Calculated properties

Formula  Symmetry  Method  Bare plasma frequency ω$_{pl}$ [eV]  r.m.s. Fermi speed [×10⁵ m/s]  ρ$_{0λ}$ product [×10⁻¹⁶ Ω m²]  Lowest free-carrier plasma energy [eV]  Maximum plasma frequency [eV]  ρλ along the most favorable axis [×10⁻¹⁶ Ω m²]
Li$_2$Si (lithium silicide)  R$\bar{3}$m, #166  DFT-r2SCAN  4.15  8.06  23.1  2.43  4.78  17.5